hexagonal ErAgSi in P-62m by DFT (r2SCAN) → elastic constant (C11) 171 GPa, elastic constant (C12) 53.2 GPa, elastic constant (C13) 68.3 GPa, elastic constant (C33) 176 GPa, elastic constant (C44) 74.5 GPa
tetragonal MgAl2Se4 in I-42m, (001) in-plane biaxial strain of -1.5% by r²SCAN+D3(BJ) → energy relative to the unstrained cell 3.170 meV/atom, mean in-plane stress, positive in tension -1.398 GPa
tetragonal Sc4TiCo5 in P4/mmm by DFT (r2SCAN) → field gradient Vzz (Ti) 1.25 ×10²¹ V/m², field gradient's asymmetry (Ti) 0.00, quadrupole coupling size (Ti) 7.49 MHz, highest NQR line (Ti) 1.60 MHz
monoclinic In2Se5 in Cc by r²SCAN+rVV10 → gap slope with pressure 15.6 meV/GPa, theoretical gap slope with log volume -0.32 eV, theoretical least direct gap slope with log volume 0.18 eV, hydrostatic bulk modulus 20.4 GPa
rhombohedral Ag6Cd in R-3 by DFT (r2SCAN) → formation energy 0.01 eV per atom
β-Co by DFT-PBEsol → net magnetic moment 1.63 μB per atom [experiment: saturation moment per atom 1.7 μB (fcc, bulk phase value)]
orthorhombic ZnScRhO4 in Imma by r²SCAN + SOC (remark: The undoped crystal's own electrons and holes change the coefficient by 10 μV/K or more up to 10¹⁸ per cm³ at 900 K, and the second set's often at heavier doping and lower temperature too. Those values hang on the gap, and on giving electrons and holes the same relaxation time. r2SCAN usually makes a gap too narrow. HSE06 gives these bands a gap of 2.66 eV) → undoped Seebeck coefficient (600 K) -590 μV/K, undoped Seebeck coefficient (900 K) -435 μV/K
NiCo3O8 in R-3m by r²SCAN+U+rVV10 → energy above hull 189 meV/atom, density 5.10 g/cm³
monoclinic SrBi2O4 in C2/m by G₀W₀@r²SCAN (with r²SCAN's spin-orbit coupling added) → theoretical least direct gap by G0W0 with spin-orbit coupling 4.14 eV, theoretical excess of the least direct gap over the band gap by G0W0 with spin-orbit coupling 0.10 eV
tetragonal ZnGa3As4 in I-42m by DFT (r2SCAN) → colour CIELAB (L*) 55, colour CIELAB (a*) -5, colour CIELAB (b*) -14, colour CIELAB (C*) 15
orthorhombic Ni5Sb in Cmmm by DFT (r2SCAN) → mean Bader basin volume (Ni) 11.1 Å³, mean Bader basin volume (Sb) 15.9 Å³
monoclinic LiGa4VO8 in C2/m by r²SCAN+U → mean electron effective mass 0.54 electron masses
triclinic NH4ZnBP2O8 in P-1 by hybrid DFT (HSE06) → theoretical band gap 6.97 eV
monoclinic Cs2PaBr2Cl4 in C2/m by r²SCAN+rVV10 → quadrupole coupling size (Br) 53.2 MHz, highest NQR line (Br) 27.6 MHz, field gradient Vzz (Cl) 2.65 ×10²¹ V/m², field gradient's asymmetry (Cl) 0.57, quadrupole coupling size (Cl) 5.24 MHz, highest NQR line (Cl) 2.76 MHz
BaMnPtO6 in P312, at 300 K by DFT (r2SCAN) → lattice thermal conductivity within one 100 nm grain (a) 5.8 W/(m K), lattice thermal conductivity within one 100 nm grain (b) 5.8 W/(m K), lattice thermal conductivity within one 100 nm grain (c) 2.2 W/(m K)
monoclinic Ba2GeP2 in P21/c by r²SCAN+rVV10 → vibrational free energy (50 K) 28 meV/atom, vibrational free energy (100 K) 23 meV/atom, vibrational free energy (200 K) 0.0 meV/atom, vibrational free energy (298 K) -33 meV/atom, vibrational free energy (600 K) -179 meV/atom, vibrational free energy (1000 K) -432 meV/atom